## Li₃O₈P₂W (C2/m)
r2SCAN+U results
W spin moment magnitude (with SOC): 1.54 μB

## tetragonal Sn(100)/orthorhombic Au₂O₃(100)
r2SCAN+rVV10 results
shortest nearest-neighbor distance across the interface: 1.99 angstrom
interface dipole potential: -1.75 eV

## Y2Ni4InSn3 (P-4m2), 119Sn Mössbauer spectrum
r2SCAN results
site-averaged isomer shift δ_IS (CaSnO₃ or SnO₂ reference): 1.61 mm/s

## In₂Sn (C2/m)
SG4 results
formation enthalpy: -0.04 eV atom⁻¹

## KO₈TlW₂ (C2/c)
r2SCAN results
3p-projected electron count per K site in the occupied bands: 6.0
centroid of the occupied K 3p PDOS (E_VBM = 0): -11.00 eV
6s-projected electron count per Tl site in the occupied bands: 0.7
centroid of the occupied Tl 6s PDOS (E_VBM = 0): -5.58 eV
6p-projected electron count per Tl site in the occupied bands: 0.7
centroid of the occupied Tl 6p PDOS (E_VBM = 0): -3.59 eV

## AlSr₆Zn₂ (Immm)
r2SCAN results
plasma frequency: 1.91 eV
square root of the mean-square Fermi velocity: 2.90 ×10⁵ m/s
ρλ: 42.1 ×10⁻¹⁶ Ω m²
smallest principal plasma frequency: 1.76 eV
highest plasma frequency ω_p in any direction: 2.06 eV
product of bulk resistivity and mean free path (ρ_0λ) along the optimal axis: 39.9 ×10⁻¹⁶ Ω m²

## Cr₂MnO₈Sb (Cmmm)
r2SCAN+U results
11 component of the elastic stiffness tensor in Voigt notation: 521 GPa
12 component of the elastic stiffness tensor in Voigt notation: 18.7 GPa
13 component of the elastic stiffness tensor in Voigt notation: 152 GPa
22 component of the elastic stiffness tensor in Voigt notation: 455 GPa
23 component of the elastic stiffness tensor in Voigt notation: 144 GPa
33 component of the elastic stiffness tensor in Voigt notation: 485 GPa

## FeMn₃ (Pm-3m)
PET-OMAD-S (machine-learned potential) results
incompressibility: 280 GPa

## defect chalcopyrite Al₂HgSe₄, negative charge carriers (e⁻)
r2SCAN with spin–orbit coupling results
maximum power factor divided by relaxation time at 300 K with a Seebeck coefficient magnitude of at least 100 μV/K: 1.9 ×10¹⁰ W/(m K² s)
maximum power factor divided by relaxation time at 600 K with a Seebeck coefficient magnitude of at least 100 μV/K: 5.2 ×10¹⁰ W/(m K² s)
maximum power factor divided by relaxation time at 900 K with a Seebeck coefficient magnitude of at least 100 μV/K: 18 ×10¹⁰ W/(m K² s)

## delafossite CuO₂Y (R-3m)
r2SCAN results
G-modulus: 36.5 GPa
Young's modulus: 99.9 GPa
Poisson coefficient: 0.37
ρ_calc: 5.00 g cm⁻³
bulk modulus of elasticity: 124 GPa
universal anisotropic index: 3.5

## GeNiSr (P2₁3)
r2SCAN results
size of the Ni NMR quadrupolar coupling C_Q: 0.620 MHz
highest NQR transition frequency for Ni: 0.310 MHz
V_zz at the Ge nucleus: 10.3 ×10²¹ V/m²
η of the EFG at Ge: 0.00
size of the Ge NMR quadrupolar coupling C_Q: 48.8 MHz
highest NQR transition frequency for Ge: 8.13 MHz

## Na2ICl (R-3m)
r2SCAN with spin–orbit coupling results
valence-band spin splitting Δ_v: 0.00 meV
coefficient α of the SOC-induced valence-band spin splitting: 0.00 eV Å
CB spin splitting: 0.00 meV
k-linear conduction-band spin-splitting coefficient: 0.00 eV Å

## Ir₄RuSc₅ (P4/mmm)
r2SCAN results
average volume per atom: 16.5 Å3/atom

## GeKS₄Y (P2₁), hole carriers
HSE06 with spin–orbit coupling results
300 K Seebeck coefficient when doped to 1e+18 carriers per cubic centimeter: 564 μV/K
300 K Seebeck coefficient when doped to 1e+19 carriers per cubic centimeter: 366 μV/K
300 K Seebeck coefficient when doped to 1e+20 carriers per cubic centimeter: 179 μV/K
300 K Seebeck coefficient when doped to 1e+21 carriers per cubic centimeter: 39 μV/K

## Ba₃Na₄P₄ (Immm)
HSE06 results
calculated VBM–CBM gap: 0.91 eV

## Hg₄S₃Te (Pmn2₁), hole carriers
r2SCAN with spin–orbit coupling results
remark: The undoped crystal's own electrons and holes change the coefficient by 10 μV/K or more up to 10¹⁹ per cm³ at 300 K, up to 10²⁰ at 600 K and up to 10²⁰ at 900 K, and the second set's often at heavier doping and lower temperature too. Those values, of which some even have their sign reversed, hang on the gap, and on giving electrons and holes the same relaxation time. r2SCAN usually makes a gap too narrow
600 K Seebeck coefficient when doped to 1e+18 carriers per cubic centimeter: -67 μV/K
600 K Seebeck coefficient when doped to 1e+19 carriers per cubic centimeter: -16 μV/K
600 K Seebeck coefficient when doped to 1e+20 carriers per cubic centimeter: 189 μV/K
600 K Seebeck coefficient when doped to 1e+21 carriers per cubic centimeter: 91 μV/K